When SrCaSn₂Te₄ in P2/m, No. 10 is calculated with GGA-PBEsol, the unit cell volume is 262.3 Å³, the number of formula units Z is 1 and the volume per atom is 32.79 Å³.